{"compound": "Hg8Se3STe4", "space_group": "No. 156", "method": "LDA", "unit cell volume [Å³]": 487.1, "number of formula units Z": 1}
{"compound": "PbSnZnSe3", "space_group": "No. 44", "method": "PBEsol", "unit cell volume (12 atoms) [Å³]": 292.8, "volume per atom [Å³]": 24.40}